At the DD-PBE0 level, C10H4F2O2S (Pnma) (at 1.5 GPa) shows a calculated smallest direct gap of 5.992 eV. At the r2SCAN+rVV10 level, Ca<sub>2</sub>ScPt<sub>7</sub>As<sub>3</sub> (I-4m2) shows a shear modulus of 50 GPa and a Young's modulus of 134 GPa. According to DFT (r2SCAN), Ba<sub>2</sub>Pd<sub>5</sub>As<sub>4</sub> (Fmmm) has a colour CIELAB (L*) of 70, a colour CIELAB (a*) of 2, a colour CIELAB (b*) of 4 and a colour CIELAB (C*) of 4. According to DFT (r2SCAN), La2Pd4CuZn3 (P-4m2) has a resistivity times mean free path along worst axis of 19.0 ×10⁻¹⁶ Ω m². At the r2SCAN+rVV10 level, Hg3SiO2F6 (P-3m1) shows a mean Bader charge (Hg) of 1.17 e, a mean Bader charge (Si) of 3.41 e, a mean Bader charge (O) of -0.90 e and a mean Bader charge (F) of -0.85 e. According to r2SCAN+rVV10, glassy 24.2Nb<sub>2</sub>O<sub>5</sub>-41HfO<sub>2</sub>-34.8ZrO<sub>2</sub> (mol%) (remark: a learned potential made the glass) has a density of 6.30 g/cm³. At the DFT (r2SCAN) level, BaSn<sub>2</sub>S<sub>5</sub> (Pccn) shows a lattice thermal conductivity along a at 300 K by the Boltzmann equation in r2SCAN of 2.04 W/(m K), a lattice thermal conductivity along b at 300 K by the Boltzmann equation in r2SCAN of 1.23 W/(m K), a lattice thermal conductivity along c at 300 K by the Boltzmann equation in r2SCAN of 0.59 W/(m K), a free path beyond which half of the heat is carried at 300 K by the Boltzmann equation in r2SCAN of 19.1 nm, a mean lattice thermal conductivity with one isotope of each element at 300 K by the Boltzmann equation in r2SCAN of 1.30 W/(m K) and a share of the heat-carrying phonons' scattering that is by four-phonon collisions at 300 K by the Boltzmann equation in r2SCAN of 8.1 %. At the DFT (r2SCAN) level, MnAu<sub>3</sub>Zn (P2<sub>1</sub>/m) shows a mean Bader charge (Mn) of 1.03 e, a mean Bader charge (Au) of -0.54 e and a mean Bader charge (Zn) of 0.60 e. According to DFT (r2SCAN), SrNi<sub>2</sub>Al<sub>9</sub> (I4<sub>1</sub>/amd) has a quadrupole coupling size (Ni) of 3.17 MHz and a highest NQR line (Ni) of 1.62 MHz. According to DFT (r2SCAN), Pd<sub>5</sub>CuAs (P4/mmm) has an electrons per atom (filled shells, Pd 4d) of 9.3, a band centre from the Fermi level (filled shells, Pd 4d) of -2.71 eV, an electrons per atom (filled shells, Cu 3d) of 9.8, a band centre from the Fermi level (filled shells, Cu 3d) of -1.91 eV, an electrons per atom (filled shells, As 4s) of 1.6 and a band centre from the Fermi level (filled shells, As 4s) of -12.23 eV. According to r2SCAN, quasi-harmonic to first order, Y3ZrO (Pm-3m) has a mean linear thermal expansion at 300 K by r2SCAN of 11.32 10⁻⁶/K, a mean linear thermal expansion from 300 to 1000 K by r2SCAN of 11.8 10⁻⁶/K, a mean Grüneisen parameter at 300 K by r2SCAN of 1.35 and a thermal pressure coefficient at 300 K by r2SCAN of 2.31 MPa/K. According to DFT (r2SCAN), Mg<sub>4</sub>CdS<sub>5</sub> (I-4m2) (at 300 K) has a lattice thermal conductivity of 12 W/(m K), an isotopically pure lattice thermal conductivity of 13 W/(m K), a lattice thermal conductivity in 100 nm grains of 7.1 W/(m K), a lattice thermal diffusivity of 7.8 mm²/s, an isochoric heat capacity of 1.58 MJ/(m³ K) and a heat capacity weighted anharmonic linewidth percent of frequency of 0.90. According to DFT (PBEsol), La<sub>2</sub>FeZnO<sub>6</sub> (R-3) (at 10 GPa) has a lowest optical phonon at the zone centre (negative if imaginary) of 69.08 cm⁻¹. At the HSE06 + SOC level, electrons in NbS2Br2 (P-1) shows a Seebeck coefficient at 600 K (doping 1e+18 per cm³) of -676 μV/K, a Seebeck coefficient at 600 K (doping 1e+19 per cm³) of -477 μV/K, a Seebeck coefficient at 600 K (doping 1e+20 per cm³) of -280 μV/K and a Seebeck coefficient at 600 K (doping 1e+21 per cm³) of -98 μV/K. At the r2SCAN+U level, VB2O4 (C2/c) (at 300 K) shows a frequency below which heat is carried (50%) of 137 cm-1 and a frequency below which heat is carried (90%) of 332 cm-1. According to DFT (r2SCAN), BaCaPd2Ga2 (P-3m1) has an energy of formation of -0.69 eV/atom. At the DFT (r2SCAN) level, NiTi3S6 (R-3) shows a resistivity times mean free path along worst axis of 44.4 ×10⁻¹⁶ Ω m² and a spin polarisation of current of -30 %. At the hybrid DFT (HSE06) level, Tl2HgCl2 (Cmcm) shows a calculated band gap of 1.39 eV. At the DFT-LDA level, Zn<sub>3</sub>InAlS<sub>6</sub> (R3m) shows a volume of 19.4 Å³/atom. According to r2SCAN+rVV10, C<sub>10</sub>H<sub>6</sub>CoN<sub>6</sub>NaO<sub>8</sub> (P-1) has a rms displacement at 298 K (N, a) of 0.140 Å, a rms displacement at 298 K (N, b) of 0.135 Å, a rms displacement at 298 K (N, c) of 0.130 Å, a rms displacement at 298 K (H, a) of 0.190 Å, a rms displacement at 298 K (H, b) of 0.223 Å and a rms displacement at 298 K (H, c) of 0.206 Å. According to r2SCAN+rVV10, TlGdS<sub>2</sub> (R-3m) has a net moment of 0.00 μB/atom. At the r2SCAN+rVV10 level, Ca<sub>4</sub>AsTe<sub>2</sub>Cl (P2/m) shows a nearest neighbours (Ca–As) of 2.90 Å, a nearest neighbours (Ca–Cl) of 3.03 Å and a nearest neighbours (Ca–Te) of 3.07 Å. At the DFT (r2SCAN) level, CaZn<sub>4</sub>Sn<sub>3</sub> (P4/mmm) shows an interband ε2 (3 eV) of 21 and an interband ε2 (5 eV) of 4.3. At the r2SCAN+rVV10 level, Dy<sub>4</sub>InSe<sub>3</sub> (I4/mmm) (remark: 88% if the elements aren't told apart) shows a share of the equilibrium shape on its main form of face of 60 %.